Calculated properties

Within GGA-PBEsol, ScNi2 (Fd-3m, cubic) is found to have a conventional cell volume (Z = 8) of 316.9 Å³.